Calculated properties

DD-RSH-CAM gives F substituting for Se (F_Se) in B1 PbSe (remark: further charges may be stable) a (+/0) donor level above the valence band of 0.53 eV and a (+/0) donor level below the conduction band of 0.00 eV.
DD-RSH-CAM gives Mn on Sn's site in AgSnO(AsO4) (C2/c) (remark: further charges may be stable) a (0/-) acceptor level above the valence band of 0.79 eV and a (0/-) acceptor level below the conduction band of 3.17 eV.
HSE06 predicts that P substituting for O (P_O) in ZrO glass (atomic ratio Zr:O = 33.3:66.7) (site average) (remark: this method failed its lab check; a learned potential made the glass) has a (+/0) donor level above the valence band of 3.99 eV, a (+/0) donor level below the conduction band of 1.22 eV, a (0/-) acceptor level above the valence band of 2.94 eV, a (0/-) acceptor level below the conduction band of 2.27 eV, a (+/-) transition level above the valence band of 3.47 eV and a (+/-) transition level below the conduction band of 1.74 eV.
r2SCAN with HSE06 band edges gives O substituting for P (O_P) in Cd₂Si₂AsP₃ (No. 5) (on the 4c site with fractional coordinates (0.25, 0.24, 0.3)) a (+/-) transition level above the valence band of 1.47 eV and a (+/-) transition level below the conduction band of 0.44 eV.
r2SCAN with HSE06 band edges gives N on O's site in AlSiO3 (P-31m) (remark: further charges may be stable) a (0/-) acceptor level above the valence band of 2.27 eV and a (0/-) acceptor level below the conduction band of 4.55 eV.
HSE06 predicts that a vacancy on the Ta sublattice (V_Ta) in γ-TaON (crystallographic site 4i, (x, y, z) = (0.19, 0, 0.8)) has a (+/5-) transition level above the valence band of 2.19 eV and a (+/5-) transition level below the conduction band of 1.18 eV.
HSE06 predicts that N on S's site next to Ta on W's site in 2H-WS2 (P63/mmc) has a (0/-) acceptor level above the valence band of 0.26 eV, a (0/-) acceptor level below the conduction band of 1.25 eV, a (-/2-) double acceptor level above the valence band of 0.80 eV and a (-/2-) double acceptor level below the conduction band of 0.71 eV.
PBE0 predicts that a vacancy–vacancy defect pair (V_O–V_O) in bromellite (BeO) (remark: v_O–v_O(+4) may not be converged) has a (4+/2+) transition level above the valence band of 3.20 eV.
r2SCAN with HSE06 band edges predicts that Ca on Al's site in Ca11Al14O32 (C2) (site 4c at 0.02 0.13 0.29) (remark: further charges may be stable) has a (0/-) acceptor level above the valence band of 2.14 eV and a (0/-) acceptor level below the conduction band of 2.75 eV.
r2SCAN with HSE06 band edges gives a vacancy on the Ca sublattice (V_Ca) in BaCa₂MgSi₂O₈ (No. 147) a (2+/0) transition level above the valence band of 0.34 eV, a (2+/0) transition level below the conduction band of 6.60 eV, a (-/2-) double acceptor level above the valence band of 2.00 eV and a (-/2-) double acceptor level below the conduction band of 4.93 eV.
HSE06 predicts that C substituting for O (C_O) in Sc₂TeO₆ (No. 136) (Wyckoff position 4f (0.29, 0.29, 0)) (remark: further charges may be stable) has a (4+/2+) transition level above the valence band of 2.04 eV, a (4+/2+) transition level below the conduction band of 2.31 eV, a (2+/+) double donor level above the valence band of 2.40 eV, a (2+/+) double donor level below the conduction band of 1.95 eV, a (+/2-) transition level above the valence band of 2.91 eV and a (+/2-) transition level below the conduction band of 1.44 eV.
r2SCAN with HSE06 band edges predicts that F substituting for O (F_O) in Sr₂SmSbO₆ (No. 14) (Wyckoff 4e, x = 0.18, y = 0.03, z = 0.27) (remark: 4f levels left out) has a (+/-) transition level above the valence band of 4.17 eV and a (+/-) transition level below the conduction band of 1.46 eV.
r2SCAN with HSE06 band edges gives a vacancy on the O sublattice (V_O) in perovskite CaTiO₃ (No. 62) (on the 4c site with fractional coordinates (0.48, 0.25, 0.58)) (remark: further charges may be stable; By its imaginary polar vibration the perfect crystal would distort at 0 K, and these numbers are for the undistorted form) a (2+/+) double donor level above the valence band of 3.92 eV, a (2+/+) double donor level below the conduction band of 0.00 eV, a (+/0) donor level above the valence band of 3.92 eV and a (+/0) donor level below the conduction band of 0.00 eV.
PBE0 gives Sn on Zn's site in wurtzite ZnO (P63mc) a (2+/+) double donor level above the valence band of 2.70 eV.
HSE06 predicts that a Mo–C defect pair (Mo_In–C_O) in bixbyite In₂O₃ (remark: C_O–Mo_In(+6) has rearranged away from the named sites; C_O–Mo_In(+6) may not be converged; the host may rearrange around C_O–Mo_In(+6); a level of C_O–Mo_In may be missing) has a (6+/3+) transition level above the valence band of 1.20 eV and a (6+/3+) transition level below the conduction band of 1.41 eV.
HSE06 gives C substituting for O (C_O) in Ge₃O₄ (No. 135) (Wyck. 8h, x/a = 0.1, y/b = 0.62, z/c = 0) (remark: further charges may be stable) a (0/-) acceptor level above the valence band of 1.02 eV, a (0/-) acceptor level below the conduction band of 2.16 eV, a (-/2-) double acceptor level above the valence band of 1.34 eV and a (-/2-) double acceptor level below the conduction band of 1.84 eV.
r²SCAN gives a W–Sr defect pair (W_Hf–Sr_Hf) in HfZrO₄ (No. 7) (chemically ordered alloy) (remark: some electrons of Sr_Hf–W_Hf(-5) may be the host's own; Sr_Hf–W_Hf(-5) may not be converged) a (3-/5-) transition level above the valence band of 4.28 eV.
r2SCAN with HSE06 band edges gives La vacancy in LaTaO4 (Cmc21) (remark: further charges may be stable; The perfect crystal gains by a distortion that a defect or a carrier set off in the larger supercell, so it is probably unstable at 0 K, and these numbers are for the undistorted form) a (3+/2+) triple donor level above the valence band of 0.45 eV, a (3+/2+) triple donor level below the conduction band of 4.46 eV, a (2+/2-) transition level above the valence band of 1.45 eV, a (2+/2-) transition level below the conduction band of 3.46 eV, a (2-/3-) triple acceptor level above the valence band of 1.49 eV and a (2-/3-) triple acceptor level below the conduction band of 3.43 eV.
r2SCAN with HSE06 band edges gives H in an interstitial position (Hᵢ) in skutterudite IrAs₃ a (0/-) acceptor level above the valence band of 0.66 eV and a (0/-) acceptor level below the conduction band of 0.10 eV.
DD-RSH-CAM predicts that the Al self-interstitial (Alᵢ) in K₂LiAlH₆ (No. 166) has a (+/0) donor level above the valence band of 3.84 eV, a (+/0) donor level below the conduction band of 1.32 eV, a (0/-) acceptor level above the valence band of 4.04 eV and a (0/-) acceptor level below the conduction band of 1.12 eV.
r2SCAN with HSE06 band edges gives N substituting for O (N_O) in KGeO(PO₄) (No. 33) (Wyckoff position 4a (0.11, 0.81, 0.53)) a (+/0) donor level above the valence band of 0.24 eV, a (+/0) donor level below the conduction band of 5.40 eV, a (0/-) acceptor level above the valence band of 2.49 eV and a (0/-) acceptor level below the conduction band of 3.15 eV.
HSE06 gives the Ge self-interstitial (Geᵢ) in trirutile Li₂GeF₆ (remark: further charges may be stable) a (4+/2+) transition level above the valence band of 2.67 eV, a (4+/2+) transition level below the conduction band of 6.14 eV, a (2+/0) transition level above the valence band of 5.76 eV and a (2+/0) transition level below the conduction band of 3.05 eV.
DD-RSH-CAM predicts that F substituting for O (F_O) in HTeO₃ (No. 33) (Wyckoff position 4a (0.05, 0.55, 0.41)) has a (+/-) transition level above the valence band of 3.59 eV and a (+/-) transition level below the conduction band of 1.73 eV.
DD-RSH-CAM predicts that Ge substituting for As (Ge_As) in As₂SeS₂ (No. 14) (Wyckoff 4e, x = 0.29, y = 0.67, z = 0.98) has a (+/0) donor level above the valence band of 0.55 eV, a (+/0) donor level below the conduction band of 1.41 eV, a (0/-) acceptor level above the valence band of 0.90 eV and a (0/-) acceptor level below the conduction band of 1.06 eV.
HSE06 predicts that Li substituting for Zn (Li_Zn) in wurtzite-kesterite Cu₂ZnSiS₄ has a (0/-) acceptor level above the valence band of 0.17 eV and a (0/-) acceptor level below the conduction band of 2.88 eV.
HSE06 gives Mn in an interstitial position (Mnᵢ) in polar orthorhombic HfO₂ (No. 29) a (4+/3+) transition level above the valence band of 1.67 eV, a (4+/3+) transition level below the conduction band of 4.41 eV, a (3+/2+) triple donor level above the valence band of 2.53 eV, a (3+/2+) triple donor level below the conduction band of 3.55 eV, a (2+/+) double donor level above the valence band of 3.69 eV and a (2+/+) double donor level below the conduction band of 2.39 eV.
HSE06 gives Sr substituting for Ag (Sr_Ag) in Dy₃AgGeS₇ (No. 173) (remark: 4f levels left out) a (+/-) transition level above the valence band of 2.41 eV and a (+/-) transition level below the conduction band of 0.52 eV.
r2SCAN with HSE06 band edges predicts that F substituting for O (F_O) in Ba₂BiO₄ (No. 1) (Wyckoff position 1a (0.63, 0.63, 0.18)) (remark: further charges may be stable) has a (+/-) transition level above the valence band of 0.62 eV.
PBE0 predicts that an O–H defect pair (Oᵢ–Hᵢ) in monoclinic Ga₂O₃ has a (2+/+) double donor level above the valence band of 1.28 eV and a (+/-) transition level above the valence band of 2.95 eV.
r2SCAN with HSE06 band edges predicts that an Ag antisite on the Zn site (Ag_Zn) in AgZnGaS₃ (No. 8) has a (0/-) acceptor level above the valence band of 0.53 eV and a (0/-) acceptor level below the conduction band of 1.41 eV.
r2SCAN with HSE06 band edges gives a vacancy on the Al sublattice (V_Al) in SrGaAlS₄ (No. 125) (remark: further charges may be stable) a (3+/2+) triple donor level above the valence band of 0.15 eV, a (3+/2+) triple donor level below the conduction band of 3.60 eV, a (2+/+) double donor level above the valence band of 0.74 eV, a (2+/+) double donor level below the conduction band of 3.01 eV, a (+/-) transition level above the valence band of 1.64 eV and a (+/-) transition level below the conduction band of 2.10 eV.
r2SCAN with HSE06 band edges predicts that Al substituting for Ge (Al_Ge) in GeAs₂O₄ (No. 14) has a (+/0) donor level above the valence band of 2.22 eV and a (+/0) donor level below the conduction band of 1.76 eV.